MACE-MPA-0 (machine-learned potential) predicts that Au2BaO4Sn (P-3m1) has a volume of the unit cell (8 atoms) of 156.5 Å³ and a volume per atom of 19.57 Å³.
PBEsol gives SiO2 (silica) (C2/m) a volume of the unit cell (18 atoms) of 149.9 Å³ and a volume per atom of 8.326 Å³.
PBEsol predicts that Al3As4N2Sb3 (P3m1) has a volume of the unit cell (12 atoms) of 265.7 Å³.
PBE gives FeIrPt2 (Fm-3m) a volume of the unit cell of 238.5 Å³ and a number of atoms in the cell of 16.
BEEF-vdW gives BiCuPdSSe (Cmc21) a volume of the unit cell (20 atoms) of 442.6 Å³.
r2SCAN predicts that AlAu2Zn (Fm-3m) has a volume of the unit cell (16 atoms) of 252.8 Å³ and a volume per atom of 15.80 Å³.
LDA predicts that SrAu2O4 (I41/a) has a volume of the unit cell (28 atoms) of 374.8 Å³ and a volume per atom of 13.39 Å³.
PBEsol gives IrCu (P-6m2) a volume of the unit cell (2 atoms) of 26.00 Å³ and a volume per atom of 13.00 Å³.
BEEF-vdW gives Au2HgS3SeSi (Cm) (remark: doubtful: it relaxed to a cell whose proportions differ from the given one's by over 8%) a volume of the unit cell of 417.0 Å³ and a number of atoms in the cell of 16.
r2SCAN predicts that AcCsS2 (R3m) has a volume of the unit cell (hexagonal axes, Z = 3) of 424.2 Å³.
r2SCAN gives AgCuIn2Se4 (I-4) a volume of the unit cell of 420.0 Å³ and a number of atoms in the cell of 16.
r2SCAN+D3 gives ZrNI (zirconium nitride iodide) (P21/m) a volume of the unit cell of 285.2 Å³ and a number of formula units Z of 4.
r2SCAN+D4 predicts that AsGa2AlN4 (P-4m2) has a volume of the unit cell of 96.01 Å³, a number of formula units Z of 1 and a volume per atom of 12.00 Å³.
r2SCAN gives AgORb (I4/mmm) a volume of the unit cell (24 atoms) of 585.8 Å³.
PBEsol predicts that In2O3 (indium oxide) (C2/c) has a volume of the unit cell of 351.4 Å³ and a number of atoms in the cell of 20.
r2SCAN predicts that BeCuGaSe3 (Cc) has a volume of the unit cell of 484.8 Å³ and a number of formula units Z of 4.
PET-OMAD-S (machine-learned potential) predicts that Mg3O4Sr (Cmmm) has a volume of the unit cell of 181.0 Å³, a number of atoms in the cell of 16 and a volume per atom of 11.31 Å³.
r2SCAN predicts that CuS2Zn (P-4m2) has a volume of the unit cell of 73.62 Å³ and a number of formula units Z of 1.
r2SCAN predicts that BaF8In2 (C2/m) has a volume of the unit cell of 284.0 Å³, a number of atoms in the cell of 22 and a volume per atom of 12.91 Å³.
r2SCAN predicts that CdRh2Al (Fm-3m) has a volume of the unit cell of 236.3 Å³ and a number of atoms in the cell of 16.
PET-MAD-S 1.6 (machine-learned potential) predicts that Br2Cs2F4Hf (C2/m) (remark: doubtful: it relaxed to a cell whose proportions differ from the given one's by over 8%) has a volume of the unit cell (18 atoms) of 490.5 Å³ and a volume per atom of 27.25 Å³.
r2SCAN+D3(BJ)-ATM gives Al3PSb2 (P3m1) a volume of the unit cell of 156.0 Å³ and a number of atoms in the cell of 6.
PBE gives luzonite-type As4Ga3In a volume of the unit cell of 202.6 Å³ and a number of atoms in the cell of 8.
optPBE-vdW gives Ba3S6Ti2 (I4/mmm) a volume of the unit cell of 572.2 Å³ and a number of atoms in the cell of 22.